HgZn(SCN)4 (I-4) by r2SCAN meta-GGA -> formation energy relative to the convex hull 274 meV/atom, cohesion energy 4.43 eV per atom, crystallographic density D<sub>x</sub> 2.91 g/cm³, SOC-corrected formation energy 0.093 eV per atom
yttrium ruthenium oxide (Y<sub>2</sub>RuO<sub>6</sub>) (P2<sub>1</sub>/c) by r2SCAN meta-GGA -> one-dimensional rms displacement of Y atoms at 298 K 0.083 Å, one-dimensional rms displacement of Ru atoms at 298 K 0.072 Å, one-dimensional rms displacement of O atoms at 298 K 0.089 Å
NaCa<sub>4</sub>B<sub>3</sub>N<sub>6</sub> (Im-3m) by GW (G0W0 from r2SCAN) -> calculated bandgap energy 3.96 eV
Hg<sub>6</sub>ZnSe<sub>3</sub>Te<sub>4</sub> (Cm), neutral selenium self-interstitial (Se<sub>i</sub>), 42-atom cell by GGA-PBEsol -> largest atomic shift in the host crystal 1.066 Å
rubidium indium iodide (RbInI<sub>2</sub>) (R-3m) by r2SCAN+rVV10 -> In quadrupolar coupling magnitude 8.37 MHz, highest In NQR frequency 1.40 MHz, iodine electric field gradient (V<sub>zz</sub>) 0.34 ×10²¹ V/m², asymmetry parameter η of the I EFG tensor 0.00, I quadrupolar coupling magnitude 5.66 MHz, highest I NQR frequency 1.70 MHz
cadmium zinc selenide (CdZn<sub>7</sub>Se<sub>8</sub>) (F-43m), cadmium monovacancy (V<sub>Cd</sub>) by r2SCAN with HSE06 band edges (remark: further charges may be stable) -> unpaired-electron count n<sub>unp</sub> at a net charge of +2 0.00, unpaired-electron count n<sub>unp</sub> at a net charge of -1 1, unpaired-electron count n<sub>unp</sub> at a net charge of -2 0.00
calcium manganese arsenide (Ca<sub>2</sub>MnAs<sub>2</sub>) (Cmc2<sub>1</sub>) by HSE06 hybrid DFT -> optical permittivity ε<sub>opt</sub> 8.20, index of refraction (n) 2.86, Δn 0.067, reflectivity below the band gap 0.233, electronic dipole polarizability 20.6 Å³ per formula unit
titanium gallium phosphide (Ti<sub>5</sub>Ga<sub>2</sub>P<sub>2</sub>) (Cmce) by r2SCAN meta-GGA -> avg. Im ε<sub>inter</sub> for λ from 800 to 2500 nm 35